DFT results

Q: What does rev-vdW-DF2 give for BiSe (space group I4/mmm)?
A: The net moment is 0.00 μB/formula unit.

Q: What does r2SCAN+rVV10 give for Bi3SbTe6 (space group R-3m)?
A: The net moment is 0.00 μB/formula unit.

Q: What does r2SCAN+rVV10 give for tetragonal Cr9Te (space group P4/mmm) (remark: the magnetic order is undecided)?
A: The net moment is 4.05 μB/formula unit.

Q: What does r2SCAN give for triclinic V8Al5Ga4Zn14CuN32 (space group P1)?
A: The net moment is 0.00 μB/formula unit.

Task: estimate the r2SCAN result for Sc5SeS4 (space group R-3m).
Answer: net moment 0.00 μB/formula unit

Q: What does r2SCAN give for orthorhombic Zn5O4S (space group Cmc21)?
A: The net moment is 0.00 μB/formula unit.

Q: What does PBE0 give for SrPb3F8 (space group Pm)?
A: The net moment is 0.00 μB/formula unit.

Q: What does r2SCAN+rVV10 give for rhombohedral CoLa2SrBaTe2O12 (space group R3) (remark: another spin order may be lower)?
A: The net moment is 3.00 μB/formula unit.